| formula | space group | functional | remark | result |
|---|---|---|---|---|
| MgY<sub>2</sub>ScN | #123 | GGA-PBEsol | - | volume of the conventional unit cell (Z = 1) 104.5 Å³ |
| LaNiRuP2 | I-4m2 | r2SCAN meta-GGA | - | unit cell volume 171.2 Å³; number of formula units Z 2 |
| Hf<sub>2</sub>S<sub>4</sub>Br<sub>3</sub>Cl | #1 | DFT-LDA | - | unit cell volume 232.0 Å³; number of formula units Z 1 |
| Bi3SbO8 | P-1 | r2SCAN meta-GGA | - | cell volume V (12 atoms) 164.6 Å³ |
| KFeZn<sub>3</sub>F<sub>9</sub> | #188 | PBE+U | - | unit-cell volume 511.3 Å³; number of formula units Z 2 |
| LaRhZn | Pnma | r2SCAN+rVV10 | - | unit-cell volume 242.3 Å³; number of atoms in the cell 12 |
| BaSrCaFeO5 | Imm2 | GGA-PBEsol | doubtful | unit cell volume (18 atoms) 243.2 Å³ |
| Cs<sub>5</sub>AuP<sub>2</sub> | #166 | PET-OMAD-S (machine-learned potential) | - | volume of the conventional unit cell (hexagonal axes) 860.1 Å³; number of atoms in the cell 24 |
| InGaN<sub>2</sub> | #8 | MACE-MPA-0 (machine-learned potential) | - | volume of the conventional unit cell 220.2 Å³; number of formula units Z 4 |
| In<sub>4</sub>AlN<sub>2</sub>Sb<sub>3</sub> | #160 | PET-MAD-S 1.6 (machine-learned potential) | - | unit cell volume (hexagonal axes) 756.4 Å³; number of atoms in the cell 30 |
| FeMnPtPd<sub>2</sub>Ni<sub>3</sub> | #6 | r2SCAN+rVV10 | - | cell volume V (Z = 1) 103.7 Å³; volume per atom 12.96 Å³ |
| NaLiTe | #62 | HSE06+D3 | - | unit cell volume 264.8 Å³; number of formula units Z 4; volume per atom 22.07 Å³ |
| In(TeO3)Br | P21/c | r2SCAN+rVV10 | - | volume of the conventional unit cell (24 atoms) 413.8 Å³ |
| scandium(III) sulfide (Sc<sub>2</sub>S<sub>3</sub>) | #12 | DFT-LDA | - | cell volume (Z = 4) 397.8 Å³; volume per atom 19.89 Å³ |
| Cu<sub>2</sub>V<sub>3</sub>S<sub>6</sub>Te | #189 | vdW-DF-cx | - | conventional cell volume 197.3 Å³; number of atoms in the cell 12 |
| PtAl<sub>4</sub> | #166 | EAM (force field) | doubtful: it relaxed to a cell whose proportions differ from the given one's by over 8% | volume of the conventional unit cell (hexagonal axes, 15 atoms) 237.4 Å³ |